DFT results

| compound | symmetry | method | electronic permittivity in HSE06 |
|---|---|---|---|
| calcium tantalum oxide (CaTa2O6) | Pbcn | HSE06, on the structure from r2SCAN | 3.84 |
| tantalum molybdenum oxide (Ta2MoO8) | Cmm2 | HSE06, on the structure from r2SCAN+rVV10 | 5.53 |